DFT results

| compound | space group | case | theory | remark | r²SCAN barrier height E_b for dissociative chemisorption of gaseous H₂ [eV] |
|---|---|---|---|---|---|
| LuScO2 | R-3m | (01-12) surface | r2SCAN | on (01−12), with the saddle 0.19 eV below the gas | 0 |